Computed values

Task: estimate the r²SCAN+rVV10 result for P4/nmm LaOCl(001) on P63mc MoN(10-10) (remark: an idealized interface; this method failed its lab check).
Answer: reciprocal of the frozen-ion interface capacitance per unit area 0.2 m²/F and EOT increase with ions held fixed 0.1 Å

Q: What does r²SCAN+rVV10 give for a ScAlN2 (110)/aluminum (110) stack (remark: carriers leaked into the film; an idealized interface; this method failed its lab check)?
A: The reciprocal of the frozen-ion interface capacitance per unit area is -0.6 m²/F and the EOT increase with ions held fixed is -0.2 Å.

Task: estimate the r²SCAN+rVV10 result for an yttrium oxyfluoride (01-12)/titanium (0001) stack (remark: an idealized interface; this method failed its lab check).
Answer: reciprocal of the frozen-ion interface capacitance per unit area -3.0 m²/F and EOT increase with ions held fixed -1.0 Å